When Ga5InAs6 (Cm) is calculated with GFN1-xTB (tight binding), the unit cell volume (Z = 2) is 580.1 Å³.
We ran PBEsol on WC-type ZrTe and found that its cell volume is 46.68 Å³, its number of formula units Z is 1 and its volume per atom is 23.34 Å³.